DFT results

| Crystal | Space group | Case | Functional | Remark | Result |
|---|---|---|---|---|---|
| Y2TeO6 | P212121 | - | r2SCAN | - | c_v at 298 K 0.420 J g⁻¹ K⁻¹ |
| LuAgSn | P-62m | - | PBEsol + SOC | - | electron-phonon interaction constant λ_el-ph 0.12; Σλ_ν/λ for the three lowest phonon branches (ν = 1–3) 21 %; critical temperature for superconductivity 0.00 K; superconducting critical temperature T_c (anisotropic calculation) 0.00 K; electronic heat capacity coefficient renormalised by electron-phonon coupling 1.2 mJ/(K² mol of formula units); total density of states at E_F (spin up + spin down) 0.15 per eV per atom |
| rhombohedral RbLuO2(10-14)/X1-La2SiO5(100) heterojunction | - | - | r2SCAN+rVV10 with HSE06 band edges | - | valence band offset (RbLuO2 relative to La2SiO5) 0.581 eV; conduction band offset (RbLuO2 relative to La2SiO5) -0.491 eV |
| SrPrCuSe3 | Pnma | - | r2SCAN+rVV10 | - | density 5.71 g/cc; E_compound − E_competing phases -10 meV/atom |
| La2YCuTe5 | Cmc21 | - | r2SCAN+rVV10 | - | energy separation between the two highest valence bands 0.19 eV |
| Bi3AsS3 | P21/m | - | r2SCAN + SOC | The undoped crystal's own electrons and holes change the coefficient by 10 μV/K or more up to 10¹⁹ per cm³ at 300 K, up to 10²⁰ at 600 K and up to 10²⁰ at 900 K, and the second set's often at heavier doping and lower temperature too. Those values hang on the gap, and on giving electrons and holes the same relaxation time. r2SCAN usually makes a gap too narrow. HSE06 gives these bands a gap of 0.05 eV | relaxation-time-normalized conductivity at 300 K (undoped, third-highest principal value) 0.14 ×10¹⁸ per Ω m s; relaxation-time-normalized conductivity at 600 K (undoped, third-highest principal value) 0.66 ×10¹⁸ per Ω m s; relaxation-time-normalized conductivity at 900 K (undoped, third-highest principal value) 1.5 ×10¹⁸ per Ω m s |
| MnPd3Cu2 | P-3m1 | - | r2SCAN | - | stiffness matrix element C11 266 GPa; stiffness matrix element C12 123 GPa; stiffness matrix element C13 96.0 GPa; stiffness matrix element C33 295 GPa; stiffness matrix element C44 44.4 GPa; stiffness matrix element C14 -37.0 GPa |
| AgAlO2 (silver aluminium oxide) | P63/mmc | electron self-trapping | r2SCAN | no self-trapped carrier was found | polaron self-trapping energy 0.00 eV |
| Ti2Pt2PbSi | P-4m2 | - | PBEsol | - | frequency of the lowest Γ-point optical mode (negative values denote imaginary frequencies) 89.46 cm^-1 |
| WMoSe4 | Cm | at 2 GPa | rVV10 | - | cell volume per atom 20.5 Å³/atom |
| Ni2PtSi | Fmmm | - | r2SCAN | - | bare plasma frequency ω_pl 1.76 eV; RMS Fermi velocity 2.22 ×10⁵ m/s; ρ_0λ product 38.3 ×10⁻¹⁶ Ω m²; smallest intraband plasma frequency 1.53 eV; Drude plasma energy (maximum over directions) 1.86 eV; product of resistivity and electron mean free path along the most favourable axis 32.4 ×10⁻¹⁶ Ω m² |
| NaAlI4 (sodium aluminum iodide) | Pnma | (011) face | r2SCAN+rVV10 | - | surface electron affinity χ from a semilocal functional 2.59 eV; surface semilocal ionization energy 6.55 eV |
| Ti4CP2N(11-20) surface | P-3m1 | 6.3 Å thick | HSE06 | - | electronic DOS in a window of about ±0.2 eV centered on the Fermi energy 0.329 states/eV per atom |
| double perovskite Ba2MgWO6 | Fm-3m | Mg on W's site | r2SCAN with HSE06 band edges | - | ZPL of the conduction-band-to-defect transition (initial charge state -3) 1.93 eV; d_FC (electron capture, initial charge state -3) 0.74 eV; mean phonon energy ħω for electron capture at q = -3 51 meV; lower bound on the electron–phonon coupling strength (Huang–Rhys S) for electron capture at defect charge -3 14.4; classical nonradiative multiphonon (NMP) barrier for electron capture in charge state -3 0.48 eV; PL peak position for radiative electron capture by the -3 charge state 1.19 eV |
| K2InGaSn4 | P21 | (30-1) surface | r2SCAN+rVV10 | - | specific surface energy 0.61 J m⁻² |
| bilayer with PbFI on top of PbI2 | - | - | r2SCAN+rVV10 | - | adhesion energy 8.69 meV Å⁻²; interface spacing 3.785 angstrom |
| orthorhombic barium vanadium trisulfide | Cmc21 | - | r2SCAN and PBEsol+U | - | optical permittivity ε_opt 8.53; ionic part of the relative permittivity 13.1; index of refraction (n) 2.92; double refraction 0.427; reflectance in the transparent region below the gap 0.240; electronic polarizability 19.9 Å³ per formula unit |
| In3GaP3Sb(010) surface | Amm2 | 12.5 Å thick | PBEsol | - | VBM depth below vacuum 4.52 eV |
| AgAlTe2 (silver aluminum ditelluride) | P42/m | - | TPSS | - | effective mass of electrons 1.26 mₑ |
| Sr7Al2Ti4V2As2O17 | I4/mmm | u: 5.8, j: 0.8, double counting: following, bands: pbesol, kelvin: 600 | PBEsol+DMFT at 600 K with U = 5.8 eV and J = 0.8 eV | - | share of the density of states projected onto magnetic ions at the poorer gap edge in dynamical mean-field theory (0 if there is no gap or a wide band sets it) 0.00 % |
| NiRuCuSi | F-43m | - | r2SCAN | - | real part of the dielectric function at 633 nm -4.4; dielectric loss factor ε″ at 633 nm wavelength 17 |
| LaZnO2 | P21/c | - | r2SCAN | - | net magnetization 0.00 μB per atom |
| La2Rh3GaGe4 | P-4m2 | - | r2SCAN | - | ħω_p (intraband, unscreened) 4.18 eV; lowest of the three principal unscreened plasma energies 2.50 eV; energy of the lowest plasmon mode 15.22 eV; plasmonic quality factor −ε_1/ε_2 at 633 nm 0.17; total solar absorptance of an opaque surface 43 %; T_lum (film thickness 10 nm) 33 % |
| Cs2SrPbF6 | Fm-3m | - | r2SCAN | - | energy separation between the two highest valence bands 2.12 eV |
| Hg3ZnSeTe3 | Pmm2 | - | HSE06 | - | calculated electronic band gap 0.30 eV |
| InGeSe | R-3m | - | HSE06 | - | calculated electronic band gap 0.97 eV |
| Sc2NiZn3 | R-3m | - | r2SCAN | - | ħω_p (intraband, unscreened) 4.72 eV; lowest of the three principal unscreened plasma energies 4.55 eV; energy of the lowest plasmon mode 13.54 eV; plasmonic quality factor −ε_1/ε_2 at 633 nm 0.27; total solar absorptance of an opaque surface 39 %; T_lum (film thickness 10 nm) 27 % |
| BaPr2ZnS5 | I4/mcm | - | r2SCAN | 4f levels left out | energy above the ground-state hull 5 meV/atom; density 4.96 g/cc |
| Sr2ZnBiP | P21/m | Fe-on-Zn substitution, at the allowed chemical potentials that minimize its formation energy | r2SCAN+rVV10 with HSE06 band edges | - | E_form at the VBM (q = 0) 0.94 eV; E_form at the VBM (q = -1) 1.59 eV |
| SnTi2S2Se4 | C2 | - | rVV10 | - | frequency of the lowest Γ-point optical mode (negative values denote imaginary frequencies) 39.32 cm^-1 |
| Li3Ni(PO4)2 | C2/m | - | r2SCAN+U | - | number of 3d electrons per nickel atom in filled states 8.1; E_F-referenced center of mass of the occupied Ni 3d partial DOS -2.87 eV; number of 3p electrons per phosphorus atom in filled states 1.0; E_F-referenced center of mass of the occupied P 3p partial DOS -5.17 eV; number of 2p electrons per oxygen atom in filled states 5.1; E_F-referenced center of mass of the occupied O 2p partial DOS -2.96 eV |
| Hf0.875Nb0.125O2 | P21/c | random alloy | r2SCAN | - | cell volume per atom 11.5 Å³/atom |